Formula  Symmetry  Case  Functional  Remark  Result
rhombohedral F2HTl  R-3m  -  HISS  -  calculated band gap 5.14 eV
orthorhombic Co3Hf8Pd  C222  -  r2SCAN  -  energy of formation -0.25 eV per atom
orthorhombic HgKS3Y  Cmcm  -  r2SCAN  -  r2SCAN gap without the coupling 2.28 eV
Mg5Au2Sn2  Cmce  119Sn Mössbauer spectrum  r2SCAN  -  isomer shift against CaSnO3 or SnO2 (Sn) 2.43 mm/s; quadrupole splitting (Sn) -0.80 mm/s; field gradient Vzz (Sn) 8.65 ×10²¹ V/m²; field gradient's asymmetry (Sn) 0.88
cubic Ba4Cu12Rb6Se13  Im-3  -  r2SCAN+rVV10  -  field gradient Vzz (Rb) 2.52 ×10²¹ V/m²; field gradient's asymmetry (Rb) 0.42; quadrupole coupling size (Rb) 8.13 MHz; highest NQR line (Rb) 4.18 MHz; field gradient Vzz (Ba) -7.26 ×10²¹ V/m²; field gradient's asymmetry (Ba) 0.00
Li2DyNpO6  R-3  -  r2SCAN shifted to the HSE06 gap  -  refractive index at 589 nm (across c) 2.17; refractive index at 589 nm (along c) 2.13
tetragonal Ba4KOSb3  I4/mcm  holes  HSE06 with spin–orbit coupling  -  highest power factor over relaxation time (300 K) 10 ×10¹⁰ W/(m K² s); highest power factor over relaxation time (600 K) 13 ×10¹⁰ W/(m K² s); highest power factor over relaxation time (900 K) 13 ×10¹⁰ W/(m K² s)
β-AlCaF6Na  -  -  r2SCAN  -  bulk over shear modulus 2.50; longitudinal sound speed 5.86 km/s; transverse sound speed 2.99 km/s; mean sound speed 3.35 km/s; Debye temperature 425 K; minimum lattice thermal conductivity 1.2 W/(m K)
BeCd3Se2Te2  Pmm2  -  PBEsol  -  transverse speed of sound in a polycrystal 1.778 km/s; elastic Debye temperature 196.2 K
triclinic Al4O9Sr3  P-1  holes  HSE06 with spin–orbit coupling  The holes are so heavy that they may hop rather than move in bands, which the calculation assumes  Seebeck coefficient at 600 K (doping 1e+18 per cm³) 806 μV/K; Seebeck coefficient at 600 K (doping 1e+19 per cm³) 608 μV/K; Seebeck coefficient at 600 K (doping 1e+20 per cm³) 410 μV/K; Seebeck coefficient at 600 K (doping 1e+21 per cm³) 212 μV/K
monoclinic C10H10N2NiS8  P21/c  -  r2SCAN+rVV10  -  energy above hull 190 meV/atom; cohesive energy 4.52 eV/atom; density 1.93 g/cm³
monoclinic La5O12Tc2  C2/m  -  HSE06  -  calculated band gap 0.57 eV
ZrTi5N6  C2/m  -  r2SCAN  -  shear modulus 184 GPa; Young's modulus 453 GPa
tetragonal F6LiNa2Ni  I4/mmm  -  r2SCAN+U  -  nearest neighbours (Ni–F) 1.77 Å; nearest neighbours (Li–F) 1.94 Å; nearest neighbours (Na–F) 2.67 Å
orthorhombic As3Ga5Se3  Pmm2  V(Se), 1b position, fractional coordinates 0, 0.5, 0.76  HSE06  -  transition level above valence band (+2/0) 0.06 eV; transition level below conduction band (+2/0) 1.41 eV; transition level above valence band (0/-1) 1.25 eV; transition level below conduction band (0/-1) 0.22 eV
Sc2Ni2BiSb  Pm  -  r2SCAN shifted to the HSE06 gap with spin–orbit coupling  -  calculated onset above band gap 0.78 eV; onset of direct absorption at 10 per μm 1.25 eV; direct absorption at 589 nm 45 per μm; efficiency of an ideal solar cell 0.5 μm thick by direct absorption 2.3 %